DFT-r2SCAN predicts that InOTi3 (111) [#221] has a γ_surf of 1.42 J/m^2.

r²SCAN+rVV10 predicts that C2TiZr2 (0001) [#164] has a γ_surf of 1.81 J/m^2.

DFT-r2SCAN predicts that Al3Co2La3 (20-1) [#12] (a half-occupied layer of La termination above La and Al) has a γ_surf of 1.02 J/m^2.

DFT-r2SCAN predicts that 6H-Ba3ErMn2O9 (10-11) has a γ_surf of 1.09 J/m^2.